Calculations on Mg2Ni3Si Laves phase with PET-MAD-S 1.6 (machine-learned potential) yield a cell volume (hexagonal axes, 18 atoms) of 231.5 Å³.